Simulation summary

compound; space group; method; result
K2PaNpTe4; P2/m; r2SCAN+rVV10; "saturation magnetic polarisation Js 0.24 T; spin polarization at the Fermi level 100 %"
TiV15O24; P1; r2SCAN+U; saturation magnetic polarisation Js 0.14 T